crystal; space group; case; theory; remark; result
Ti5MnRh4; P4/mmm, no. 123; -; r2SCAN; -; "logarithmic volume derivative of the magnetic moment 5.73; modulus of hydrostatic compression 194 GPa"
Li2ScMg15Ge9; F222, no. 22; -; r2SCAN; -; "modulus of rigidity 39 GPa; Young's modulus 94 GPa"
Ba5Ge2Te2; Cmce, no. 64; -; r2SCAN+rVV10; -; "principal component of the electric field gradient at the germanium site 13.3 ×10²¹ V/m²; quadrupole asymmetry parameter for germanium 0.07; magnitude of e²qQ/h at the Ge site 62.9 MHz; position of the highest-frequency peak in the germanium NQR spectrum 10.5 MHz; principal component of the electric field gradient at the tellurium site 1.97 ×10²¹ V/m²; quadrupole asymmetry parameter for tellurium 0.34"
Ca3VBr8; R-3m, no. 166; -; r2SCAN+U+rVV10; -; volume per atom 30.6 A^3/atom
F-43m GaSb(110) on I-42d CuAlTe2(110); -; -; r2SCAN+rVV10 with HSE06 band edges; -; "VBM of the film relative to the substrate 0.76 eV; CBM of the film relative to the substrate -0.74 eV"
TiFeGa; Pnma, no. 62; -; r2SCAN; -; E_form -0.33 eV/atom
YbIn2; P63/mmc, no. 194; -; r2SCAN; -; "λ at the reflectance dip 420 nm; reflectance R(λ_dip) 60 %"
Ba2PtZn; Amm2, no. 38; -; HSE06; without LO-TO splitting; highest-frequency Γ mode without LO–TO splitting 164 cm-1
CuTa4Se8; P63/mmc, no. 194; -; r2SCAN; -; "mean Bader basin volume V_Bader of Cu 12.3 Å3; mean Bader basin volume V_Bader of Ta 14.2 Å3; mean Bader basin volume V_Bader of Se 25.2 Å3"
C10H4Br2N4S4; P21/c, no. 14; -; LDA; doubtful: it includes the strain energy of another functional's geometry; E_form 0.10 eV/atom
AgPSe; Pnma, no. 62; -; r2SCAN with spin–orbit coupling; The undoped crystal's own electrons and holes change the coefficient by 10 μV/K or more up to 10²⁰ per cm³ at 300 K, up to 10²⁰ at 600 K and up to 10²¹ at 900 K, and the second set's often at heavier doping and lower temperature too. Those values, of which some even have their sign reversed, hang on the overlap, and on giving electrons and holes the same relaxation time. r2SCAN can close a real gap; "σcc/τ at zero doping and T = 300 K 4.7 ×10¹⁸ per Ω m s; σcc/τ at zero doping and T = 600 K 4.7 ×10¹⁸ per Ω m s; σcc/τ at zero doping and T = 900 K 4.9 ×10¹⁸ per Ω m s"
YMn8Fe4; Cm, no. 8; -; r2SCAN; -; "principal component of the electric field gradient at the yttrium site 2.25 ×10²¹ V/m²; quadrupole asymmetry parameter for yttrium 0.52"
CuHg2GaTe3S; Cm; +1.2% biaxial strain in the (001) plane; PET-OMAD-S+D3(BJ) (machine-learned potential); -; "strain energy per atom 1.078 meV/atom; mean in-plane stress σ∥ (positive = tensile) 0.514 GPa"
SrLa2Mg3; P4/mmm, no. 123; -; r2SCAN; -; "absorption cross section per unit volume of a small sphere in water from 400 to 700 nm 24 μm²/μm³; absorption cross section per unit volume of a small sphere in water from 700 to 1350 nm 6.1 μm²/μm³"
Cd2OSe; Pnma, no. 62; T = 300 K; r2SCAN; -; "phonon frequency at which cumulative κ_lat reaches 50% of the total 42 cm-1; phonon frequency at which cumulative κ_lat reaches 90% of the total 162 cm-1"
Mn4VO10; P42/mnm, no. 136; -; r2SCAN+U; -; "maximal altermagnetic spin-splitting energy 0.54 eV; average AM spin splitting 0.082 eV; altermagnetic (AM) stabilisation energy ΔE = min(E_non-AM) − min(EAM) 5.1 meV per magnetic atom"
CaLa3Ir; P-1, no. 2; -; r2SCAN; -; total spin magnetic moment with spin-orbit coupling 0.47 μB per formula unit
Pt3S4; R-3m; -; optB86b-vdW; -; computed band-gap energy 0.00 eV
KP3I4; P21/c; -; HSE06; -; computed band-gap energy 2.32 eV
Zr36Ni11N12I; Pmm2, no. 25; -; r2SCAN; -; "modulus of rigidity 81 GPa; Young's modulus 209 GPa"
Mg2Ni2Sn; C2/c, no. 15; -; r2SCAN; -; "ħω_p (intraband, unscreened) 4.26 eV; smallest principal Drude plasma energy ħω_p 3.60 eV; lowest plasmon frequency 14.10 eV; −ε1/ε2 at 633 nm 0.22; percentage of solar radiation absorbed by an opaque slab 39 %; daylight transmittance of a 10 nm film 25 %"
Y4Cu3Al; Pmm2, no. 25; -; r2SCAN; -; "11 component of the elastic stiffness tensor in Voigt notation 79.7 GPa; 12 component of the elastic stiffness tensor in Voigt notation 52.4 GPa; 13 component of the elastic stiffness tensor in Voigt notation 59.2 GPa; 22 component of the elastic stiffness tensor in Voigt notation 110 GPa; 23 component of the elastic stiffness tensor in Voigt notation 52.5 GPa; 33 component of the elastic stiffness tensor in Voigt notation 94.9 GPa"
Sb2Te2Se(0001) covered by ScPt(110); -; -; r2SCAN+rVV10; -; "shortest nearest-neighbour distance across the interface 2.75 angstrom; interface dipole potential -0.38 eV"
LiBC; P63/mmc; -; r2SCAN; -; me* 0.26 m_e
MgPdSn; F-43m, no. 216; -; r2SCAN; -; "interband contribution to ε2 at 3 eV 3.3; interband contribution to ε2 at 5 eV 5.2"
Cs2Sn(PO4)2; P-3, no. 147; -; HSE06; -; computed band-gap energy 5.75 eV
Pnnm CaBr2(100) on P42/mbc PdSe(110); -; -; r2SCAN+rVV10; -; "ideal work of separation 0.16 J/m2; shortest nearest-neighbour distance across the interface 2.81 angstrom; interface dipole potential 0.95 eV"
Fe(110)/Ta3N5(011) stack; -; -; r2SCAN+rVV10; this method failed its lab check; "ideal work of separation 1.79 J/m2; work of adhesion (lesser of the work of separation and twice the metal surface energy) 1.79 J/m2; contact angle (CA) 112 deg"
MnGeTe4; C2/m; -; HSE06; -; net magnetization 0.45 μB per atom
BaPt3O6; Cmmm, no. 65; -; r2SCAN; -; computed band-gap energy 0.00 eV
SrCrAtO6; P312, no. 149; -; r2SCAN shifted to the HSE06 gap; -; "long-wavelength refractive index 2.77; optical dielectric constant 7.65; birefringence Δn at long wavelengths 1.144; Δn(589 nm) 1.623; direct absorption onset at α = 1 μm⁻¹ 1.36 eV; computed energy difference ΔE (absorption onset minus band gap) 0.07 eV"
FeAu3; P4/mmm, no. 123; -; r2SCAN; -; "partial DOS of Fe 3d states at EF per eV and Fe atom 0.93; partial DOS of Au 5d states at EF per eV and Au atom 0.10"